Simulation summary

Pu₂SrCs₃O₉ (space group Cm)
functional: r²SCAN
average electron effective mass: 8.30 m_e

AlIrZr₂ (space group P2₁/m)
functional: r²SCAN
absorption cross section per particle volume (C_abs/V) for a small sphere immersed in water, 400 to 700 nm: 14 μm²/μm³
absorption cross section per particle volume (C_abs/V) for a small sphere immersed in water, 700 to 1350 nm: 4.7 μm²/μm³

Fe₄ZnMnO₈ (space group F-43m), nickel replacing iron, 1 out of 8
functional: r²SCAN
unit-cell edge length a: 8.466 angstrom
average distance from the dopant site to its 6 nearest neighbors: 2.063 angstrom
per-atom volume change ΔV/V0: -1.425 %

1L-GeI₂/1L-MoO₃
functional: r2SCAN+rVV10 with HSE06 band edges
remark: unreliable, as it has next to no gap; this method failed a lab check: barrier for holes
valence band offset (MoO₃ relative to GeI₂): -2.34 eV

CuAl₂Cl₈ (copper(II) tetrachloroaluminate) (space group P2₁/c)
functional: HSE
largest absolute integrated magnetization in any Cu atomic sphere: 0.66 μ_B

Na2TlGdI6 (space group C2)
functional: r2SCAN+rVV10
number of electrons in occupied 5p states per I atom: 5.4
mean energy of the filled iodine 5p states measured from the valence band edge: -1.33 eV

BaCuScSe3 (space group Cmcm)
functional: r²SCAN
phonon free energy Fph(50 K): 24 meV per atom
phonon free energy Fph(100 K): 19 meV per atom
phonon free energy Fph(200 K): -5 meV per atom
phonon free energy Fph(298 K): -40 meV per atom
phonon free energy Fph(600 K): -191 meV per atom
phonon free energy Fph(1000 K): -451 meV per atom

Pt₂Y₃ (space group P-3m1)
functional: r²SCAN
ρλ along the worst axis: 19.6 ×10⁻¹⁶ Ω m²

InSnBF₆ (space group C2)
functional: r²SCAN
remark: signs depend on the cell's orientation
nonlinear optical coefficient d22: -3.66 pm/V
nonlinear optical coefficient d16: -0.75 pm/V
nonlinear optical coefficient d14: -0.67 pm/V
nonlinear optical coefficient d23: -0.40 pm/V

AgCo₄Sc₅ (space group P4/mmm)
functional: r²SCAN
average partial charge on scandium by Bader partitioning: 1.43 e
average partial charge on cobalt by Bader partitioning: -1.50 e
average partial charge on silver by Bader partitioning: -1.17 e

C₁₀H₉BrO₅ (space group P-1)
functional: r2SCAN+rVV10
theoretical energy band gap: 2.84 eV

NiCo₈Fe₂ (space group C2/m)
functional: r²SCAN
average partial charge on iron by Bader partitioning: 0.20 e
average partial charge on cobalt by Bader partitioning: -0.03 e
average partial charge on nickel by Bader partitioning: -0.18 e